Computed values

compound	space group	theory	result
CsCl-type MgPd	Pm-3m	PBE	volume of the unit cell (2 atoms) 32.39 Å³
MgScAlO₄	R3m	MACE-MPA-0+D3(BJ) (machine-learned potential)	volume of the unit cell (hexagonal axes) 227.9 Å³; number of formula units Z 3; volume per atom 10.85 Å³